{"compound": "Cu4PtLa2Ge3", "space_group": "P-4m2", "method": "r2SCAN meta-GGA", "La 5d orbital occupancy per atom": 2.2, "occupied La 5d band centre relative to E_F [eV]": -2.68, "La 4f orbital occupancy per atom": 0.2, "occupied La 4f band centre relative to E_F [eV]": -1.92, "Pt 5d orbital occupancy per atom": 9.1, "occupied Pt 5d band centre relative to E_F [eV]": -3.12}
{"compound": "FeCuAl2", "space_group": "Fm-3m", "method": "r2SCAN meta-GGA", "⟨V_Bader⟩(Fe) [Å³]": 18.9, "⟨V_Bader⟩(Cu) [Å³]": 16.9, "⟨V_Bader⟩(Al) [Å³]": 7.3}
{"compound": "CdSmCsSe3", "space_group": "Cmcm", "method": "rVV10", "heat of formation [eV/atom]": -1.4}
{"compound": "Zn4MoZr", "space_group": "F-43m", "method": "PBEsol+DMFT", "max. long-lived d moment (PM state) [Bohr magnetons]": 0.222, "largest unscreened (instantaneous) d-shell local moment [Bohr magnetons]": 1.797, "quasi-particle mass in units of the bare band mass": 1.127}